Q: What does DFT (PBEsol) give for Mo₆NbTa₂ [#12]?
A: The unit-cell volume (18 atoms) is 287.8 Å³.

Q: What does r²SCAN+rVV10 give for GeSiTe₃ [#148]?
A: The cell volume V (hexagonal axes, Z = 6) is 870.9 Å³.

Q: What does DFT (PBE) give for Sr2YNbO6 [P21/c]?
A: The unit cell volume is 287.0 Å³ and the number of formula units Z is 2.

Q: What does CHGNet 0.3.0 (machine-learned potential) give for SnVO₂ [#166]?
A: The conventional cell volume (hexagonal axes, 12 atoms) is 171.7 Å³ and the volume per atom is 14.31 Å³.

Q: What does PBE+U give for InCoRbF₆ [#74]?
A: The cell volume is 646.2 Å³, the number of formula units Z is 4 and the volume per atom is 17.95 Å³.

Q: What does r²SCAN-L give for Zr₂CO [#123]?
A: The cell volume is 50.17 Å³ and the number of atoms in the cell is 4.

Task: estimate the PET-OMat-S+D3(BJ) (machine-learned potential) result for ZnSe [#5].
Answer: volume of the unit cell 244.5 Å³ and number of formula units Z 6

Q: What does DFT (PBE) give for pyrochlore Pb2Ta2O7 [Fd-3m]?
A: The volume of the unit cell (88 atoms) is 1263 Å³.

Task: estimate the SevenNet-0 (machine-learned potential) result for ordered RbAu₃Sn₀.₅Si₀.₅ [#160].
Answer: cell volume (hexagonal axes) 797.1 Å³ and number of atoms in the cell 30

Task: estimate the r²SCAN+rVV10 result for La2PdAg2Bi4 [P4/nmm].
Answer: cell volume V (72 atoms) 1899 Å³ and volume per atom 26.38 Å³

Task: estimate the r²SCANh result for HgSi₂O₅ [#1].
Answer: volume of the unit cell (Z = 1) 136.2 Å³

Task: estimate the r2SCAN meta-GGA result for CuBO₂ [#70].
Answer: volume of the conventional unit cell (Z = 64) 3789 Å³

Q: What does optB88-vdW give for Ag?
A: The unit-cell volume (4 atoms) is 70.18 Å³.

Task: estimate the DFT (PBEsol) result for NbSi2 [Cmcm].
Answer: unit cell volume (Z = 4) 177.1 Å³

Task: estimate the HSE06 hybrid DFT result for GaIn₂AlPSb₃ [#6].
Answer: cell volume 237.5 Å³, number of formula units Z 1 and volume per atom 29.68 Å³

Q: What does revPBE give for beta-Ga₂O₃?
A: The cell volume (Z = 4) is 229.3 Å³.

Task: estimate the r2SCAN meta-GGA result for ZnAuAgSiSe₄ [#82].
Answer: cell volume V (16 atoms) 383.4 Å³

Q: What does HSE06 hybrid DFT give for BiSn₂Ga₂Zn₂Sb₅ [#5]?
A: The cell volume V (Z = 2) is 752.6 Å³.

Q: What does MACE-MPA-0 (machine-learned potential) give for Pt₃Li [#221]?
A: The cell volume V (4 atoms) is 57.58 Å³.

Task: estimate the DFT (PBE) result for vacancy-ordered double perovskite HfCs₂Cl₆.
Answer: volume of the conventional unit cell (36 atoms) 1242 Å³

Q: What does r²SCAN+D4 give for AsF₃ [#160]?
A: The unit cell volume (hexagonal axes) is 198.4 Å³ and the number of atoms in the cell is 12.

Q: What does DFT (PBEsol) give for Au₄SrSb₂ [#166]?
A: The unit cell volume (hexagonal axes) is 475.0 Å³ and the number of atoms in the cell is 21.

Task: estimate the MACE-MPA-0 (machine-learned potential) result for Ta₂Ba₃NaO₉ [#164].
Answer: conventional cell volume 226.4 Å³, number of formula units Z 1 and volume per atom 15.09 Å³

Task: estimate the r2SCAN meta-GGA result for Pd4Bi3 [I4/mmm].
Answer: volume of the conventional unit cell 281.8 Å³ and number of atoms in the cell 14